First-principles data

| crystal | symmetry | system | functional | remark | ε(−/0) − E_v [eV] | E_c − ε(−/0) [eV] |
|---|---|---|---|---|---|---|
| Ta2Sb2S7 | Imm2 | As on S's site, site 4d at 0 0.31 0.18 | r2SCAN+rVV10 with HSE06 band edges | - | 0.09 | 0.57 |
| K3AlAs2 | No. 2 | germanium dopant on an arsenic site (Ge(As)), site 2i at 0.3 0.66 0.81 | r2SCAN+rVV10 with HSE06 band edges | further charges may be stable | 0.75 | 0.41 |